{"compound": "UIrSi3", "space_group": "I4mm", "system": "(100) surface, top layer UIrSi3, then UIrSi3", "method": "r²SCAN", "Δz of surface U (positive away from the slab center) [Å]": -0.21, "Δz of surface Si (positive away from the slab center) [Å]": 0.09, "Δz of surface Ir (positive away from the slab center) [Å]": -0.13}
{"compound": "RbCrGeSe3", "space_group": "P2_1/m", "method": "r2SCAN+rVV10 shifted to the HSE06 gap", "calculated absorption threshold measured from the band-gap energy [eV]": 0.29, "direct absorption onset at α = 10 μm⁻¹ [eV]": 1.94, "direct absorption coefficient at 589 nm [per μm]": 9.5, "ideal solar cell efficiency η (thickness L = 0.5 μm, direct absorption) [%]": 24.8}
{"compound": "cubic CdF2 (110)/pyrochlore-type La2Zr2O7 (110) interface", "method": "r2SCAN+rVV10", "work of separation per unit area [J/m^2]": 1.36, "shortest nearest-neighbor distance across the interface [Å]": 2.14, "interfacial dipole shift [eV]": -0.187}
{"compound": "ZrTaAs2", "space_group": "P-6m2", "method": "GGA-PBEsol", "wavenumber of the lowest-lying optical phonon at the Brillouin zone centre (negative if imaginary) [cm^-1]": 84.01}
{"compound": "LaBi3Se6", "space_group": "P2_1/m", "method": "r2SCAN+rVV10", "elastic stiffness constant C46 [GPa]": 3.2}
{"compound": "LiTaOsGe", "space_group": "F-43m", "method": "MS2", "calculated band gap [eV]": 0.54}
{"compound": "Cu2ZnSnSeS3", "space_group": "P1", "method": "r²SCAN", "density-of-states mass of conduction electrons [mₑ]": 0.11, "NC (300 K) [cm^-3]": 8.6e+17, "energy distance from the lowest conduction band to the next [eV]": 1.60, "hole effective mass mp* [mₑ]": 0.73, "mdh* [mₑ]": 1.0, "effective density of states at the valence band edge at 300 K [cm^-3]": 2.5e+19}
{"compound": "Sr2GaSnN", "space_group": "P21/m", "method": "r2SCAN+rVV10", "intraband plasma frequency [eV]": 0.72, "Fermi velocity vF (rms) [×10⁵ m/s]": 2.89, "resistivity–mean free path product (ρλ) [×10⁻¹⁶ Ω m²]": 330, "lowest Drude plasma frequency [eV]": 0.32, "ωp,max [eV]": 1.09, "ρλ along the most favorable axis [×10⁻¹⁶ Ω m²]": 172}
{"compound": "Ba4Bi3FeO12", "space_group": "Im-3m", "method": "r2SCAN+U", "D(EF) [per eV per atom]": 0.11}
{"compound": "ZnTe (zinc telluride)", "space_group": "F-43m", "system": "complex of N incorporated on the Te sublattice and interstitial H (N(Te)–H(i))", "method": "r²SCAN", "remark": "the host may rearrange around N_Te–H_i(-2)", "pairing energy (N(Te) (q = -1) + H(i) (q = -1) → (N(Te)-H(i)) (q = -2), positive if bound) [eV]": 0.53}
{"compound": "Ti6VGa", "space_group": "Amm2", "method": "r²SCAN", "Ti 3d orbital occupancy per atom": 2.9, "barycentre of the filled part of the Ti 3d band referenced to the Fermi energy [eV]": -1.24, "V 3d orbital occupancy per atom": 3.8, "barycentre of the filled part of the V 3d band referenced to the Fermi energy [eV]": -1.54, "Ga 4s orbital occupancy per atom": 1.2, "barycentre of the filled part of the Ga 4s band referenced to the Fermi energy [eV]": -6.86}
{"compound": "BaAgSnSb", "space_group": "Cmcm", "system": "in the unit cell of BaCuSnSb", "method": "MACE-MPA-0 (machine-learned potential)", "remark": "without LO-TO splitting", "highest-frequency Γ mode without LO–TO splitting [cm^-1]": 186}